Simulation summary

[r2SCAN] Ta5Pd2 (No. 139), (001) surface plane (remark: on the Ta side of (001), next to Ta): Ea(CH4(g) dissociative adsorption, r2SCAN) = 0.767 eV, dissociation barrier of adsorbed CH4 (r2SCAN) = 0.85 eV, r2SCAN transition-state energy for CH4 dissociation = 0.77 eV, CH4 dissociated-state energy with the fragments next to each other (r2SCAN meta-GGA) = -0.50 eV